DFT results

## ZnMnN [R3m, No. 160]
r2SCAN results
states at the Fermi level per eV per atom of its element (Zn 3d): 0.012
states at the Fermi level per eV per atom of its element (Mn 3d): 0.51
states at the Fermi level per eV per atom of its element (N 2p): 0.19

## TbPdIn [P-62m]
r2SCAN results
states at the Fermi level per eV per atom of its element (Tb 5d): 1.13
states at the Fermi level per eV per atom of its element (Pd 4d): 0.20
states at the Fermi level per eV per atom of its element (In 5s): 0.031
states at the Fermi level per eV per atom of its element (In 5p): 0.88

## RuAgZn2 [P4/mmm]
r2SCAN results
states at the Fermi level per eV per atom of its element (Ru 4d): 1.03
states at the Fermi level per eV per atom of its element (Ag 4d): 0.034
states at the Fermi level per eV per atom of its element (Zn 3d): 0.016

## La<sub>2</sub>PtZn<sub>5</sub> [Cmcm, No. 63]
r2SCAN results
states at the Fermi level per eV per atom of its element (La 5d): 0.99
states at the Fermi level per eV per atom of its element (La 4f): 0.12
states at the Fermi level per eV per atom of its element (Pt 5d): 0.14
states at the Fermi level per eV per atom of its element (Zn 3d): 0.008

## Y<sub>2</sub>MoC<sub>2</sub> [P4<sub>2</sub>/mnm, No. 136]
r2SCAN results
states at the Fermi level per eV per atom of its element (Y 4d): 0.42
states at the Fermi level per eV per atom of its element (Mo 4d): 0.69
states at the Fermi level per eV per atom of its element (C 2p): 0.097

## Mg<sub>5</sub>Pd<sub>2</sub>Zn [Pbam, No. 55]
r2SCAN results
states at the Fermi level per eV per atom of its element (Pd 4d): 0.11
states at the Fermi level per eV per atom of its element (Zn 3d): 0.005

## SrScIn [P6<sub>3</sub>/mmc, No. 194]
r2SCAN results
states at the Fermi level per eV per atom of its element (Sr 4d): 0.14
states at the Fermi level per eV per atom of its element (Sc 3d): 0.19
states at the Fermi level per eV per atom of its element (In 5s): 0.002
states at the Fermi level per eV per atom of its element (In 5p): 0.074

## Er3Pt4 [R-3]
r2SCAN results
states at the Fermi level per eV per atom of its element (Er 5d): 0.36
states at the Fermi level per eV per atom of its element (Pt 5d): 0.11

## Y<sub>4</sub>PdGe<sub>3</sub> [Pmm2, No. 25]
r2SCAN results
states at the Fermi level per eV per atom of its element (Y 4d): 0.81
states at the Fermi level per eV per atom of its element (Pd 4d): 0.15
states at the Fermi level per eV per atom of its element (Ge 4s): 0.010
states at the Fermi level per eV per atom of its element (Ge 4p): 0.40

## MnP-type tungsten phosphide
r2SCAN results
states at the Fermi level per eV per atom of its element (W 5d): 0.59
states at the Fermi level per eV per atom of its element (P 3p): 0.075

## TaIr [P2<sub>1</sub>/m, No. 11]
r2SCAN results
states at the Fermi level per eV per atom of its element (Ta 5d): 0.61
states at the Fermi level per eV per atom of its element (Ir 5d): 0.34

## Rb<sub>2</sub>NpIr<sub>3</sub>O<sub>12</sub> [R-3m, No. 166]
r2SCAN results
states at the Fermi level per eV per atom of its element (Np 6d): 0.022
states at the Fermi level per eV per atom of its element (Np 5f): 0.15
states at the Fermi level per eV per atom of its element (Ir 5d): 0.76
states at the Fermi level per eV per atom of its element (O 2p): 0.18